DFT results

Compound, Space group, System, Functional, Remark, Result
Rb2GeCl6, Fm-3m, -, hybrid DFT (HSE06), -, theoretical minimum vertical gap between the valence and conduction bands 3.26 eV; theoretical band gap with SOC 3.23 eV
K2SrSiO4, I-42m, -, DFT-PBEsol, -, E_form -2.4 eV/atom
Hf₅Al₃N(10-10)/Cu₂SnS₃(010) stack, -, -, r2SCAN+rVV10 with HSE06 band edges, this method failed a lab check: a barrier's change between two metals on one substrate, n-type Schottky barrier height -0.23 eV; p-type Schottky barrier height 0.83 eV
CdZnSn₂As₄, No. 82, at a temperature of 300 K, r2SCAN+rVV10, -, "κL,a 10 W/m-K; lattice thermal conductivity along [010] 10 W/m-K; c-axis phonon thermal conductivity kph 10 W/m-K"
Na₂ZnS₂, No. 72, -, AFQMC on cohesion (with the RPA's size correction), -, auxiliary-field QMC cohesive energy E_coh 3.12 eV/atom; correlation fraction of the cohesive energy (E_coh^corr/E_coh) 35 %
Zn₀.₅Cd₀.₅Se₀.₈₁₂₅Te₀.₁₈₇₅/MgTe₀.₀₆₂₅Se₀.₉₃₇₅ on InP(001), -, -, HSE06 with spin–orbit coupling, -, conduction band step from the first layer to the second layer 0.820 eV; valence band step from the second layer to the first layer 0.823 eV; theoretical band gap of the first layer 1.54 eV; theoretical band gap of the second layer 3.18 eV
La4Rh7Bi6, Im-3m, -, DFT (r2SCAN), -, λep 0.53; relative contribution of the three lowest phonon branches to λ 10 %; superconducting transition temperature 0.90 K; Tc (anisotropic) 1.0 K; McMillan Tc 1.0 K; Allen–Dynes Tc 1.0 K
LaAuSn, P63mc, -1% biaxial strain in the (0001) plane, OFR2, -, strain-induced change in total energy 2.760 meV/atom; ⟨σ∥⟩ (tension positive) -1.448 GPa